When non-crystalline Ge₀.₁₆Sb₀.₁₁Se₀.₇₃ is calculated with r²SCAN with HSE06's shift (remark: a learned potential made the glass), the refractive index at 1550 nm is 2.729.

We ran r²SCAN with HSE06's shift on non-crystalline Sn₀.₁₁Ge₀.₀₆Sb₀.₀₆Te₀.₇₇ (remark: a learned potential made the glass) and found that its refractive index at 1550 nm is 5.081.

When non-crystalline Ge₀.₂₁Sb₀.₃₉Se₀.₄ is calculated with r²SCAN with HSE06's shift (remark: a learned potential made the glass), the refractive index at 1550 nm is 4.215.

We ran r²SCAN with HSE06's shift on non-crystalline Si₀.₀₈Sb₀.₅₉Te₀.₂₈Se₀.₀₅ (remark: a learned potential made the glass) and found that its refractive index at 1550 nm is 5.285.